Computed values

1. a-Si₀.₇₅Zr₀.₂₅O₀.₆₃₃N₀.₉₁₁: r2SCAN+rVV10 (remark: a learned potential made the glass) amorphous limit of thermal conductivity (Cahill–Pohl) at 300 K 1.3 W/(m K), Cahill-Pohl minimum thermal conductivity at high temperature 1.6 W/(m K), longitudinal sound velocity 7.41 km s⁻¹, transverse sound velocity 4.09 km s⁻¹
2. amorphous 63Ta₂O₅-24Al₂O₃-13La₂O₃ (mol%): r2SCAN+rVV10 (remark: a learned potential made the glass) amorphous limit of thermal conductivity (Cahill–Pohl) at 300 K 0.80 W/(m K), Cahill-Pohl minimum thermal conductivity at high temperature 0.87 W/(m K), longitudinal sound velocity 4.23 km s⁻¹, transverse sound velocity 2.33 km s⁻¹
3. amorphous 72.6SnO₂·11.7In₂O₃·15.6ZnO: r2SCAN+rVV10 (remark: a learned potential made the glass) amorphous limit of thermal conductivity (Cahill–Pohl) at 300 K 0.94 W/(m K), Cahill-Pohl minimum thermal conductivity at high temperature 1.1 W/(m K), longitudinal sound velocity 5.15 km s⁻¹, transverse sound velocity 2.65 km s⁻¹
4. amorphous 61Al₂O₃-27La₂O₃-12Nb₂O₅ (mol%): r2SCAN+rVV10 (remark: a learned potential made the glass) amorphous limit of thermal conductivity (Cahill–Pohl) at 300 K 1.0 W/(m K), Cahill-Pohl minimum thermal conductivity at high temperature 1.2 W/(m K), longitudinal sound velocity 5.90 km s⁻¹, transverse sound velocity 3.03 km s⁻¹
5. amorphous 54.3ZrO₂-30.9HfO₂-6.4Lu₂O₃-8.5TiO₂ (mol%): r2SCAN+rVV10 (remark: a learned potential made the glass) amorphous limit of thermal conductivity (Cahill–Pohl) at 300 K 1.0 W/(m K), Cahill-Pohl minimum thermal conductivity at high temperature 1.1 W/(m K), longitudinal sound velocity 5.35 km s⁻¹, transverse sound velocity 2.80 km s⁻¹
6. a-Ge₄₈Se₅S₄₇: r2SCAN+rVV10 (remark: a learned potential made the glass; its conductivities tend to be high) amorphous limit of thermal conductivity (Cahill–Pohl) at 300 K 0.46 W/(m K), Cahill-Pohl minimum thermal conductivity at high temperature 0.47 W/(m K), longitudinal sound velocity 3.33 km s⁻¹, transverse sound velocity 1.89 km s⁻¹
7. amorphous 36.1La₂O₃-63.9TiO₂ (mol%): r2SCAN+rVV10 (remark: a learned potential made the glass) amorphous limit of thermal conductivity (Cahill–Pohl) at 300 K 0.88 W/(m K), Cahill-Pohl minimum thermal conductivity at high temperature 0.98 W/(m K), longitudinal sound velocity 5.09 km s⁻¹, transverse sound velocity 2.60 km s⁻¹
8. a-Si₈B₆₀N₃₂ (2.116 g/cm3): r2SCAN+rVV10 (remark: a learned potential made the glass) amorphous limit of thermal conductivity (Cahill–Pohl) at 300 K 1.6 W/(m K), Cahill-Pohl minimum thermal conductivity at high temperature 2.5 W/(m K), longitudinal sound velocity 9.91 km s⁻¹, transverse sound velocity 5.82 km s⁻¹